DFT results

Mn4Nb2O9 [P-3c1], for T = 600 K by r2SCAN+U → force from third-order IFCs as % of that from second-order IFCs at classical thermal displacements 24, percentage contribution of four-phonon processes to the scattering of heat-carrying phonons 16, wave-like tunneling share of κL in percent 37